TiSi7C8 [P3m1]; PET-OMat-S (machine-learned potential); unit cell volume: 173.5 Å³; number of formula units Z: 1
CuBSe2 [C2/m]; PET-OMat-S (machine-learned potential); volume of the unit cell: 304.6 Å³; number of formula units Z: 4